Calculated properties

formula	symmetry	functional	result
Ag2SbCl8	C2/m	r2SCAN+rVV10	energy above hull 79 meV/atom; cohesive energy 2.51 eV/atom; states at Fermi level 0.15 per eV per atom; unenhanced Sommerfeld coefficient 3.8 mJ/(mol K²); density 3.60 g/cm³; formation energy with spin-orbit coupling -0.719 eV/atom
Ga2Ag2Mg	R-3m	r2SCAN	energy above hull 98 meV/atom; cohesive energy 2.63 eV/atom; states at Fermi level 0.27 per eV per atom; unenhanced Sommerfeld coefficient 3.20 mJ/(mol K²); density 7.10 g/cm³